Calculated properties

Co1 Ga1 Nb1 Ru1 in #216, with the lattice vectors of NbRuCoAl by DFT (PBEsol) => c12 209.5 GPa, c44 104.3 GPa, maximum spin magnetic moment on a single atom 0.816 μ_B, ν_H 0.372, isotropic aggregate V_P 5.681 km/s, v_t (polycrystal) 2.566 km/s